{"formula": "LaCu₂AlSi", "sg": "P4/nmm", "xc": "r2SCAN meta-GGA", "number of electrons in occupied 3p states per Al atom": 2.4, "band center ε_3p − E_F of occupied Al states [eV]": -2.76, "number of electrons in occupied 3p states per Si atom": 3.2, "band center ε_3p − E_F of occupied Si states [eV]": -2.78}
{"formula": "Hf2TaCN2", "sg": "I4mm", "xc": "DFT (PBEsol)", "near-Fermi-level density of states (DOS, window half-width ≈ 0.2 eV) [states/eV per atom]": 0.264, "direction-averaged Drude plasma frequency [eV]": 6.946, "in-plane Drude plasma frequency [eV]": 8.041, "c-axis Drude plasma frequency [eV]": 3.925, "⟨ρλ⟩ (orientational average) [10⁻¹⁶ Ω m²]": 9.113, "ρ_0λ within the basal plane [10⁻¹⁶ Ω m²]": 7.041}
{"formula": "Fe₃Co₂", "sg": "R3̄m", "measured": "Co0.4Fe0.6 (alloy): saturation magnetisation = 2.43 T (film, electrodeposited with boron reducer, annealed at 200 C)", "xc": "r2SCAN + spin-orbit coupling", "magnetic polarization J (spin only) [T]": 2.44}
{"formula": "Al₇P₄Sb₃", "sg": "R3m", "case": "on the lattice of Ga7P4Sb3", "xc": "PET-OMAD-S (machine-learned potential)", "lowest zone-centre optic mode frequency (negative when imaginary) [1/cm]": 33.64}
{"formula": "Zr0.25Ti0.75Si", "sg": "Pnma", "case": "random alloy", "xc": "r2SCAN meta-GGA", "cell volume per atom [A^3/atom]": 15.5}
{"formula": "LaFe6Ni2TlSb24", "sg": "R-3", "xc": "r2SCAN meta-GGA", "density [g/cm³]": 8.06, "energy relative to competing phases [meV atom⁻¹]": 27, "cohesive energy of the solid [eV/atom]": 3.17}
{"formula": "LiCu₃MnS₄", "sg": "P4̄3m", "xc": "r2SCAN meta-GGA", "zz component of the Li electric-field-gradient tensor in its principal axis system [×10²¹ V/m²]": 0.00, "zz component of the Cu electric-field-gradient tensor in its principal axis system [×10²¹ V/m²]": -2.09, "Cu quadrupolar asymmetry parameter η_Q": 0.00, "Cu NQCC (absolute value) [MHz]": 11.1, "highest zero-field quadrupole resonance frequency of the Cu nuclei [MHz]": 5.56, "zz component of the Mn electric-field-gradient tensor in its principal axis system [×10²¹ V/m²]": 0.00}
{"formula": "InGaSn₂", "sg": "P4/mmm", "xc": "r2SCAN meta-GGA", "shortest Ga–Sn distance [angstrom]": 3.06, "shortest In–Sn distance [angstrom]": 3.35}
{"formula": "pyrochlore Pm₂Hf₂O₇", "xc": "r2SCAN meta-GGA", "electron DOS effective mass [m_e]": 0.67, "N_c at room temperature [cm⁻³]": 1.4e+19, "ΔE to next CB [eV]": 0.83, "hole eff. mass [m_e]": 1.5, "m_h* (DOS) [m_e]": 3.9, "valence band effective density of states N_v at room temperature [cm⁻³]": 1.9e+20}
{"formula": "RhZn3", "sg": "I4/mmm", "xc": "r2SCAN meta-GGA", "number of electrons in occupied 4d states per Rh atom": 8.9, "band center ε_4d − E_F of occupied Rh states [eV]": -2.58, "number of electrons in occupied 3d states per Zn atom": 10, "band center ε_3d − E_F of occupied Zn states [eV]": -7.75}
{"formula": "Tl₂MoCl₆", "sg": "I4/mmm", "xc": "HSE06 hybrid DFT", "computed bandgap energy [eV]": 1.18}
{"formula": "NaYPt6Ag2B2", "sg": "P6/mmm", "case": "(10-13) surface", "xc": "r2SCAN meta-GGA", "surface energy σ [J/m2]": 1.40}
{"formula": "Sc₂IrCu", "sg": "P4/mmm", "xc": "r2SCAN meta-GGA", "plasma energy [eV]": 5.27, "RMS Fermi velocity [×10⁵ m/s]": 5.79, "electrical resistivity times electron MFP [×10⁻¹⁶ Ω m²]": 10.4, "ω_p,min [eV]": 4.45, "largest intraband plasma frequency [eV]": 5.64, "electrical resistivity times electron mean free path (ρ·λ) for transport along the best axis [×10⁻¹⁶ Ω m²]": 9.06}
{"formula": "Tl₂NiGeO₆", "sg": "C2/m", "xc": "r2SCAN+U", "VB1–VB2 splitting in the spin channel of the VBM [eV]": 0.12}
{"formula": "KNbO3", "sg": "Amm2", "case": "Re substituting for Nb, 1 in 6", "xc": "r2SCAN meta-GGA", "remark": "doubtful", "ΔE_sub [eV]": 4.92}
{"formula": "RuIr2Co2", "sg": "P-3m1", "case": "spins parallel", "xc": "DFT-LDA", "computed bandgap energy [eV]": 0.00}
{"formula": "α-quartz SiO2", "sg": "P3221", "xc": "DFT-LDA", "lowest zone-centre optic mode frequency (negative when imaginary) [1/cm]": 131.5}
{"formula": "Mo2Rh4Pt3", "sg": "C2/m", "xc": "r2SCAN meta-GGA", "optical dielectric constant (real part, 633 nm)": -17, "imaginary dielectric function ε_2(633 nm)": 43}
{"formula": "Ba2LaAu6", "sg": "P6/mmm", "xc": "r2SCAN meta-GGA", "nearest-neighbour Au–Au distance [angstrom]": 2.76, "shortest La–Au distance [angstrom]": 3.40, "shortest Ba–Au distance [angstrom]": 3.43}
{"formula": "BeCdGe2As4", "sg": "I-4", "xc": "DFT-LDA", "hole effective mass (harmonic mean over directions) [m_e]": 0.091}
{"formula": "β-GeSe2", "sg": "P21/c", "case": "(001) surface, ending in 3 Se over 2 Se", "xc": "r2SCAN+rVV10", "surface relaxation Δz of the outer Se atoms (relative to the slab center, outward positive) [angstrom]": -0.01}
{"formula": "C₁₂H₁₀N₂O₇S₂Zn₂", "sg": "P1̄", "xc": "r2SCAN+rVV10", "compression modulus [GPa]": 22}
{"formula": "wurtzite gallium antimonide", "case": "substitutional Te on the Sb site, in the growth that favours it most", "xc": "r2SCAN+rVV10 with HSE06 band edges", "formation energy at the VBM for charge state +1 [eV]": 0.26, "formation energy at the VBM for charge state 0 [eV]": 0.99, "formation energy at the VBM for charge state -1 [eV]": 2.36}
{"formula": "NbW3S5Te3", "sg": "P3m1", "case": "+1.5% biaxial strain in the (0001) plane", "xc": "DFT-LDA", "near-Fermi-level density of states (DOS, window half-width ≈ 0.4 eV) [states/eV per atom]": 0.266}
{"formula": "BaErMn₂O₅", "sg": "P4/nmm", "xc": "r2SCAN+U", "compression modulus [GPa]": 133}
{"formula": "β-gallia", "case": "Li-Zn pair (Li_Ga–Zn_Ga)", "xc": "HSE06 hybrid DFT", "remark": "shallow levels aren't counted", "q_min (most negative stable charge) [e]": -3}
{"formula": "full-Heusler Co₂FeAl(100)/tetragonal PbTiO₃(100)", "xc": "r2SCAN+rVV10", "minimum distance across the interface d_min [angstrom]": 1.86, "interface dipole barrier [eV]": -0.117}
{"formula": "Rb2ZnO2", "sg": "I4/mmm", "xc": "DFT (PBEsol)", "m_e* [m_e]": 0.53}
{"formula": "CuCoSnSe₄", "sg": "Imma", "case": "+3% biaxial strain in the (001) plane, other dimensions held", "xc": "PET-OMAD-S (machine-learned potential)", "strain energy [meV atom⁻¹]": 17.41, "direction-averaged in-plane stress σ_ip (positive for tension) [GPa]": 4.287}
{"formula": "CrVSe4", "sg": "P2/m", "xc": "r2SCAN+rVV10", "fractional change in magnetic moment per fractional change in volume": 0.26, "incompressibility K [GPa]": 31.9}
{"formula": "NbCoZn2", "sg": "F-43m", "xc": "r2SCAN meta-GGA", "Fermi-level DOS projected onto Nb 4d orbitals (per eV per Nb atom)": 0.10, "Fermi-level DOS projected onto Co 3d orbitals (per eV per Co atom)": 0.22, "Fermi-level DOS projected onto Zn 3d orbitals (per eV per Zn atom)": 0.002}
{"formula": "Y₂CoRuSi₂", "sg": "P4̄m2", "xc": "r2SCAN meta-GGA", "interband ε_2 at 3 eV": 8.5, "interband ε_2 at 5 eV": 8.6}